Simulation summary

Compound	Symmetry	Method	Real part of the dielectric constant at a wavelength of 633 nm	ε2 at 633 nm
Ba3In8Sn3	Immm	r2SCAN	-7.7	24
Hf6CuIn2	P-62m	r2SCAN	1.6	25
CuTe2	Pa-3	r2SCAN	2.7	19
Mg3BiN	C2/m	r2SCAN	-1.9	11
ScAuSi	P-6m2	r2SCAN	4.6	18
AgTi2S4	Fd-3m	r2SCAN	9.2	7.1
ZrRhGe	Pnma	r2SCAN	4.2	21
Y3Zn4Ga4	Immm	r2SCAN	-1.5	12
ScCu2Zn4	I4/mmm	r2SCAN	-3.8	20
LaAu2Al5	Immm	r2SCAN	4.8	31
Ca5Ag4Zn	P4/mmm	r2SCAN	-8.7	7.5
MgCu5Al2	P4/mmm	r2SCAN	0.34	7.1
SrMg2Ga	P4/nmm	r2SCAN	-12	20
AgSn2Bi	R-3m	r2SCAN+rVV10	-30	14
Ti2TaBi	P4/mmm	r2SCAN	6.1	22
Y2AuTe	Cmcm	r2SCAN+rVV10	-0.36	9.6